monoclinic Sr3Br5Cl (space group P2/m)
functional: HSE06 hybrid DFT
theoretical least direct gap: 5.64 eV
theoretical band gap with spin-orbit coupling: 5.58 eV

monoclinic Cu2NiF8 (space group P2_1/c)
functional: r2SCAN+U
theoretical least direct gap: 1.02 eV

cubic Ba4SiAs4 (space group P-43n)
functional: HSE06 hybrid DFT
theoretical least direct gap: 1.61 eV

triclinic C16H14F2N2O2 (space group P-1)
functional: HSE06 hybrid DFT
theoretical least direct gap: 4.54 eV
theoretical band gap with spin-orbit coupling: 4.52 eV

rhombohedral Mg4SnW2O12 (space group R-3)
functional: HSE06 hybrid DFT
theoretical least direct gap: 4.58 eV
theoretical band gap with spin-orbit coupling: 4.44 eV

tetragonal Ag2MgSiTe4 (space group I-4)
functional: HSE06 hybrid DFT
theoretical least direct gap: 1.77 eV

orthorhombic aluminum antimonate (space group Cmmm)
functional: HSE06 hybrid DFT
theoretical least direct gap: 3.82 eV

trigonal YSc3C2S2 (space group P3m1)
functional: r2SCAN meta-GGA
theoretical least direct gap: 0.72 eV